Simulation summary

In₂TeN [Imma, orthorhombic] was studied in MACE-MPA-0 (machine-learned potential), where its unit cell volume equals 447.5 Å³ and its number of atoms in the cell equals 16.
Bi₇Sb₅ [Cm, monoclinic] was studied in r2SCAN+rVV10, where its cell volume V equals 806.2 Å³, its number of atoms in the cell equals 24 and its volume per atom equals 33.59 Å³.
pyrite-type palladium diantimonide was studied in r2SCAN, where its volume of the conventional unit cell (Z = 4) equals 277.8 Å³ and its volume per atom equals 23.15 Å³.
Co₂LiGeO₅ [P1̄, triclinic] was studied in r2SCAN+U, where its cell volume V equals 173.7 Å³ and its number of atoms in the cell equals 18.
Pt₃Se₂ [R32, rhombohedral] was studied in r2SCAN+rVV10, where its unit cell volume (hexagonal axes) equals 278.2 Å³ and its number of formula units Z equals 3.
CuPdSc [I4mm, tetragonal] was studied in r2SCAN, where its unit-cell volume equals 95.04 Å³, its number of formula units Z equals 2 and its volume per atom equals 15.84 Å³.
Within HSE06, Sn₃AgNi₃ [Cm, monoclinic] is found to have a unit-cell volume of 240.4 Å³ and a number of formula units Z of 2.
Within r2SCAN, MgV2F6 [C2/m] is found to have a unit cell volume (18 atoms) of 219.4 Å³.
Mg₈As₄BrCl₃ [R3̄m, rhombohedral] was studied in PBE, where its volume of the unit cell (hexagonal axes, 48 atoms) equals 1073 Å³.
Within SevenNet-0 (machine-learned potential), Bi₂MnSr₃O₉ [P3̄m1, trigonal] is found to have a cell volume of 219.2 Å³ and a number of atoms in the cell of 15.
Within r2SCAN+rVV10, HgFr₂Te₂ [C2/m, monoclinic] is found to have a unit cell volume (Z = 2) of 485.1 Å³.
Sn₂CuAuPd [P3m1, trigonal] was studied in r2SCAN, where its unit-cell volume (Z = 1) equals 96.03 Å³.